[GGA-PBE] Bi2InTlF8 (Cm): cell volume = 536.4 Å³, number of formula units Z = 2, volume per atom = 22.35 Å³
[HSE12] La3AuZn2 (P4/mmm): volume of the conventional unit cell (Z = 1) = 163.3 Å³